DFT results

We ran PBE on CHf2N2V (P-3m1) (remark: doubtful) and found that its unit cell volume is 66.05 Å³ and its number of formula units Z is 1.

When Gd2Mg2O5 (P-3m1) is calculated with r2SCAN, the unit cell volume (Z = 2) is 234.2 Å³.

We ran PBEsol on LaYSbC2 (I4mm) and found that its unit cell volume is 205.2 Å³ and its number of atoms in the cell is 10.

When Co3Ge7 (Im-3m) is calculated with r2SCAN, the unit cell volume (Z = 4) is 575.6 Å³.

We ran PBEsol on CrIn2O4 (Fd-3m) (remark: not the ground state) and found that its unit cell volume is 725.3 Å³ and its number of formula units Z is 8.

When Ag5Cl9Hg2 (C2/m) is calculated with r2SCAN, the unit cell volume is 772.5 Å³ and the number of formula units Z is 2.

When ordered ZnS0.6Se0.2Te0.2 (Imm2) is calculated with Stillinger-Weber (force field), the unit cell volume (20 atoms) is 445.1 Å³.

We ran r2SCAN+rVV10 on arsenopyrite-type AsFeSe and found that its unit cell volume is 186.2 Å³, its number of atoms in the cell is 12 and its volume per atom is 15.52 Å³.

When LaSeTeTl (P-6m2) is calculated with r2SCAN, the unit cell volume (8 atoms) is 282.3 Å³.

When AmO8RbW2 (C2/c) is calculated with r2SCAN, the unit cell volume (Z = 4) is 668.6 Å³ and the volume per atom is 13.93 Å³.

When CsNaSe (F-43m) is calculated with PBEsol+D3, the unit cell volume is 461.8 Å³, the number of atoms in the cell is 12 and the volume per atom is 38.48 Å³.

We ran r2SCAN+D3(BJ)-ATM on Hg2Mg3O6Zn (Pm) and found that its unit cell volume is 140.8 Å³ and its number of formula units Z is 1.

We ran MS-B86bl on AgBr2Cs (P4/nmm) and found that its unit cell volume is 313.9 Å³ and its number of atoms in the cell is 8.

We ran r2SCAN on CsS3YZn (Cmcm) and found that its unit cell volume is 658.8 Å³ and its number of formula units Z is 4.

We ran r2SCAN+rVV10 on Ba2YInS5 (Cmc21) and found that its unit cell volume (Z = 4) is 954.0 Å³ and its volume per atom is 26.50 Å³.

We ran MACE-MPA-0 (machine-learned potential) on N4Ta2TiV (P4mm) and found that its unit cell volume is 80.45 Å³ and its number of atoms in the cell is 8.